Calculated properties

Mn2Pt5Co in P3m1, +1.5% biaxial strain in the (0001) plane / PBEsol+DMFT / maximum long-time d-shell magnetic moment in the paramagnetic phase 3.792 μ_B / largest instantaneous d-shell magnetic moment 3.917 μ_B
InGaAsP in R3m, rhombohedral / r2SCAN and r2SCAN+rVV10 / electronic part of the relative permittivity (εel) 11.2 / ionic dielectric constant 2.72 / optical index n 3.35 / linear birefringence 0.032 / below-bandgap Fresnel reflectance 0.292 / electronic polarizability volume 17.7 Å³ per formula unit
NaAlTe2(10-11) in P3121, trigonal / r²SCAN / specific surface energy 0.32 J/m^2
Ca3Au2Sn3 in Cmcm, orthorhombic / r²SCAN / real permittivity ε′ at 633 nm 4.9 / imaginary part of the dielectric function at 633 nm 21
ScCo3Al2 in P-3m1 / r²SCAN / bulk modulus B0 134 GPa
Sc4NiPt2Zn in R-3m, rhombohedral / r²SCAN / average volume of scandium atoms by Bader partitioning 10.6 Å³ / average volume of nickel atoms by Bader partitioning 19.4 Å³ / average volume of platinum atoms by Bader partitioning 28.7 Å³ / average volume of zinc atoms by Bader partitioning 19.3 Å³
TaNb3P2N2 in Cm / r²SCAN / heat of formation -0.94 eV/atom
rhombohedral LaAlO3, defect pair of fluorine incorporated on the oxygen sublattice and nitrogen incorporated on the oxygen sublattice (F_O–N_O) / HSE / total magnetization for charge state q = +5 1 μ_B / total magnetization for charge state q = +4 0 μ_B / total magnetization for charge state q = +1 1 μ_B / total magnetization for charge state q = 0 0 μ_B